First-principles data

According to r2SCAN+rVV10, trigonal SrCu2GeSe4 (P3_121, no. 152) has a cell volume of 567.8 Å³, a number of formula units Z of 3 and a volume per atom of 23.66 Å³.
According to optB86b-vdW, hexagonal Cr3SnGe2 (P6/mmm, no. 191) has a cell volume (6 atoms) of 94.95 Å³.
At the r2SCAN level, cubic FeCoAlGe (F-43m, no. 216) shows a conventional cell volume of 184.3 Å³ and a number of atoms in the cell of 16.
At the SevenNet-l3i5 (machine-learned potential) level, In4GeS3 (Pmmn) (remark: doubtful: it relaxed to a cell whose proportions differ from the given one's by over 8%) shows a volume of the conventional unit cell (16 atoms) of 432.7 Å³.
At the vdW-DF-C09 level, rhombohedral SnSSe (R3m, no. 160) shows a conventional cell volume (hexagonal axes) of 205.2 Å³ and a number of formula units Z of 3.
At the HSE06 level, hexagonal Ag12Al5Ga (P-62m, no. 189) shows a conventional cell volume of 301.9 Å³, a number of formula units Z of 1 and a volume per atom of 16.77 Å³.
At the r2SCAN level, TaAlCu4 (F-43m) shows a unit-cell volume of 313.7 Å³ and a number of formula units Z of 4.
According to r2SCAN, monoclinic Cu2Mg10Zn13Te24 (Pm, no. 6) has a unit cell volume (Z = 1) of 1462 Å³.